Q: What does r²SCAN give for NbO(AsO4) in P4/n?
A: The As–O nearest-neighbor distance is 1.68 angstrom and the Nb–O nearest-neighbor distance is 1.77 angstrom.

Task: estimate the r²SCAN result for Li₃Ca₂USe₆ in C2/m.
Answer: Li–Se nearest-neighbor distance 2.72 angstrom, U–Se nearest-neighbor distance 2.76 angstrom and Ca–Se nearest-neighbor distance 2.92 angstrom